Within DFT-r2SCAN, the Ir-Cu-Ga compound IrCuGa (space group P6̄m2) is found to have a D(E_F) with spin-orbit interaction of 0.36 per eV per atom.
the Ti-Ir-Ga compound TiIrGa₂ (space group Cmcm) was studied in DFT-r2SCAN, where its D(E_F) with spin-orbit interaction equals 0.43 per eV per atom.